Simulation summary

At the PBE+D3(BJ) level, a 2D form of tantalum(IV) sulfide [R-3m] (5 monolayers) shows a cleaving energy of 0.60 J/m².
At the GGA-PBEsol level, TaTiCN [P4/mmm] shows a mean ρ0 × λ over crystal directions of 7.098 10⁻¹⁶ Ω m², a basal-plane ρλ of 7.177 10⁻¹⁶ Ω m², a ρ × λ parallel to the c axis of 6.947 10⁻¹⁶ Ω m², a Poisson's ratio (Voigt–Reuss–Hill average) of 0.236, a longitudinal wave velocity of the polycrystalline aggregate of 7.561 km/s and a speed of sound (shear waves, polycrystal) of 4.442 km/s.